Computed values

Calculations on Na3NdSm2S6 (space group C2/m) with r²SCAN yield an atomic volume of 24.0 Å^3/atom. With HSE06, we obtain for LiZr2N3 (space group Cmcm, orthorhombic) an E_form of -1.49 eV atom⁻¹. Calculations on YMgFe2 (space group P4/nmm, tetragonal) with r²SCAN (remark: the magnetic order is undecided) yield a magnetic moment per atom of 1.33 Bohr magnetons per atom. Calculations on HfTaC (space group Pnma, orthorhombic) with r²SCAN yield an average QTAIM charge of Hf of 1.33 e, an average QTAIM charge of Ta of 0.84 e and an average QTAIM charge of C of -2.17 e. With vdW-DF, we obtain for SnW2S8 (space group P-3m1) a calculated electronic band gap of 0.00 eV. With r²SCAN, we obtain for Zr3Pd2Zn7 (space group R-3m, rhombohedral) a resistivity–mean free path product along the worst axis of 17.1 ×10⁻¹⁶ Ω m² and a charge-current spin polarization Pj of -7 %. With r²SCAN, we obtain for Sc4BiPTe2 (space group P2/m, monoclinic) an interband part of Im ε(ω) at a photon energy of 3 eV of 11 and an interband part of Im ε(ω) at a photon energy of 5 eV of 8.8. With r2SCAN+rVV10, we obtain for Sc2CoCuSn2 (space group Pmc21) a maximum local moment m_max of 1.46 μB, a magnetization of 0.00 T, an absolute spin polarisation at the Fermi level of 0.00 % and an energy of the lowest non-ferromagnetic order relative to the ferromagnetic state of -53 meV per magnetic atom. With HSE06, we obtain for CuZn2F6 (space group P42/mnm, tetragonal) an electronic part of the relative permittivity (εel) of 2.38, an index of refraction (n) of 1.54, a double refraction of 0.012, a sub-gap reflectivity R of 0.046 and a clamped-ion polarisability of 7.70 Å³ per formula unit. With r2SCAN+U+rVV10, we obtain for Mn5O9F (space group P1) (remark: without LO-TO splitting) a highest Γ-point phonon frequency of 641 cm⁻¹. With PBEsol, we obtain for PbSi3CGe3 (space group Pmm2, orthorhombic) (+2.4% equibiaxial strain in (100)) (remark: without LO-TO splitting) a highest Γ-point phonon frequency of 705 cm⁻¹. With r²SCAN, we obtain for AgGaO(SeO4) (space group C2/c, monoclinic) an E_form of -0.98 eV atom⁻¹. Calculations on V substituting for Nb in 1T-NbSe2 (space group P-3m1) (1 in 9) with r²SCAN yield a DOS within ~0.4 eV of EF of 0.436 states/eV per atom, a spin polarization ratio near the Fermi energy of -0.30 % and a highest spin moment of any atom of 1.908 μB. With r²SCAN, we obtain for Ba2CaB18 (space group P4/mmm, tetragonal) a R at λ = 450 nm of 32 %, a R at λ = 550 nm of 32 %, a R at λ = 633 nm of 31 % and a R at λ = 650 nm of 30 %. With r2SCAN+U, we obtain for V3MoO6 (space group Ia-3, cubic) a crystallographic density Dx of 5.26 g/cm3 and a decomposition energy (negative if stable) of -1 meV/atom. Calculations on Cs2NaIrF6 (space group Fm-3m, cubic) with r²SCAN yield an atomic volume of 16.7 Å^3/atom.